{"compound": "CaCuAs", "space_group": "P-6m2", "method": "DFT (PBEsol)", "lattice constant a [Å]": 4.077, "lattice constant c [Å]": 4.096, "density [g/cm³]": 5.028, "mean distance to the nearest neighbour [Å]": 2.609}